{"formula": "monoclinic MnN6Na3Np2", "sg": "C2/m", "xc": "r²SCAN", "energy of cohesion [eV atom⁻¹]": 4.53, "mass density [g/cm³]": 7.07, "formation enthalpy with spin-orbit coupling [eV atom⁻¹]": -0.913}
{"formula": "tetragonal AgGa2La5", "sg": "I4/mcm", "xc": "r²SCAN", "energy of cohesion [eV atom⁻¹]": 3.93, "mass density [g/cm³]": 6.42}